* CsSnI3 (Pnma): r2SCAN+rVV10 mass per unit volume 4.61 g/cm³, formation energy with respect to competing phases 15 meV/atom, E<sub>coh</sub> per atom 2.78 eV per atom
* GaPO4 (Cc): DFT-r2SCAN mass per unit volume 3.01 g/cm³, formation energy with respect to competing phases 12 meV/atom, E<sub>coh</sub> per atom 5.23 eV per atom; vs expt.: GaPO4 (trigonal, P3121): density = 3.567 g/cm³
* C14 ZrAl<sub>2</sub> (No. 194): DFT-r2SCAN mass per unit volume 4.58 g/cm³, formation energy with respect to competing phases -57 meV/atom, E<sub>coh</sub> per atom 4.90 eV per atom, density of states at the Fermi energy 0.32 per eV per atom; vs expt.: density = 4.56 g/cm³ (C14, MgZn2 type Laves phase, calculated from X-ray cell)
* NaCrSn2Se6 (P-31m): r2SCAN+rVV10 mass per unit volume 4.89 g/cm³, E<sub>coh</sub> per atom 3.51 eV per atom